Computed values

| Crystal | Symmetry | Theory | Result |
|---|---|---|---|
| A15 Nb3Ga | - | LDA | cell volume (Z = 2) 130.9 Å³ |
| Hf2Ti3As2 | C2/m | r2SCAN | cell volume (Z = 2) 247.1 Å³; volume per atom 17.65 Å³ |